According to HSE06+D3(BJ), monoclinic C₂H₈IN (space group C2/m) (under 3 GPa) (remark: doubtful) has a m_e* of 0.66 m_e.

At the LDA level, monoclinic Ca₂MoO₅ (space group C2) (remark: doubtful) shows a m_e* of 3.16 m_e.

At the r2SCAN+rVV10 level, monoclinic Sc₂IBr₂ (space group C2/m) shows a m_e* of 1.80 m_e.

At the r²SCAN level, CsHgHF6 (space group Cm) shows a m_e* of 5.30 m_e.

According to PBEsol, InAl4P5 (space group I-4) (remark: doubtful) has a m_e* of 0.33 m_e.

At the MS0 level, ZnSnSSe (space group P63mc) shows a m_e* of 0.45 m_e.

According to HSE06+D3(BJ), triclinic C₃₂H₂₂CuN₈O₄S₄ (space group P1) (under 2 GPa) (remark: doubtful: the cell isn't fully relaxed) has a m_e* of 2.78 m_e.

At the r2SCAN+D4+SOC level, monoclinic K₃Rb₃H₄F₂ (space group C2) shows a m_e* of 0.65 m_e.

At the vdW-DF3-opt2 level, monoclinic Cd₂Si₂PAs₃ (space group C2) shows a m_e* of 0.06 m_e.

At the r2SCAN+rVV10 level, CsRbCuAs (space group P21/m) shows a m_e* of 0.41 m_e.

At the r2SCAN+rVV10 level, monoclinic C₁₄H₉IN₄O₂ (space group P2₁) shows a m_e* of 16.00 m_e.

According to r2SCAN+rVV10, rhombohedral Na₂LiBiBr₆ (space group R3) has a m_e* of 1.20 m_e.

At the r2SCAN+rVV10 level, orthorhombic Rb₂VAs₂ (space group Ibam) shows a m_e* of 0.27 m_e.

According to PBEsol, rhombohedral RbNaCdSnCl₆ (space group R3) has a m_e* of 0.51 m_e.

According to r2SCAN+rVV10, Rb2KNpS4 (space group P2/m) has a m_e* of 6.10 m_e.

At the r²SCAN level, benitoite-type KMgP₃O₉ shows a m_e* of 0.54 m_e.

At the r2SCAN+U level, monoclinic Ca₃Mo₂Si₄O₁₄ (space group C2/c) shows a m_e* of 0.53 m_e.

At the HSE06 level, cubic Pb₆SnO₈ (space group Fm3̄m) shows a m_e* of 0.09 m_e.

At the r²SCAN level, tetragonal Pb₄S₂SeTe (space group I4̄2m) shows a m_e* of 0.41 m_e.

According to r²SCAN, tetragonal LaBi₂O₄Cl (space group P4/mmm) has a m_e* of 0.31 m_e.

At the MVS level, hexagonal LiNbS₂ (space group P6̄m2) shows a m_e* of 0.49 m_e.

According to r2SCAN+rVV10, monoclinic C₆H₈ClCuN₂ (space group C2/c) has a m_e* of 16.00 m_e.

According to r2SCAN+rVV10, monoclinic Cu(OH)F (space group P2₁/c) has a m_e* of 5.50 m_e.

According to r2SCAN+U, orthorhombic FeGe₂O₄ (space group Imma) has a m_e* of 1.10 m_e.

At the r²SCAN level, rhombohedral CsCrSe₂ (space group R3̄m) shows a m_e* of 0.44 m_e.

According to PBEsol, tetragonal MgB₂S₄ (space group I4/m) has a m_e* of 0.60 m_e.

At the r²SCAN level, monoclinic CuZnGe₂O₆ (space group C2/c) shows a m_e* of 6.70 m_e.

According to r²SCAN, kyanite-type Al₂GeO₅ has a m_e* of 0.44 m_e.

At the r²SCAN level, orthorhombic RaFe₂S₃ (space group Amm2) shows a m_e* of 33.00 m_e.

At the mBJ level, orthorhombic In₂TeSe (space group Fmmm) shows a m_e* of 0.67 m_e.

At the r2SCAN+rVV10 level, triclinic UTe₂Br₂ (space group P1̄) shows a m_e* of 9.90 m_e.

According to r2SCAN+rVV10, monoclinic Cs₃Pr₂SmTe₆ (space group C2/m) has a m_e* of 0.47 m_e.